Calculated properties

Sc5Ir4Zn (P4/mmm, no. 123), 193Ir Mössbauer resonance
functional: r2SCAN meta-GGA
average isomer shift relative to Ir metal: 1.21 mm/s

La2NbIr4Si3 (P-4m2), 193Ir Mössbauer spectrum
functional: r2SCAN meta-GGA
average isomer shift relative to Ir metal: 0.75 mm/s

Ti3VIr6 (P21/m), 193Ir Mössbauer spectrum
functional: r2SCAN meta-GGA
average isomer shift relative to Ir metal: 0.95 mm/s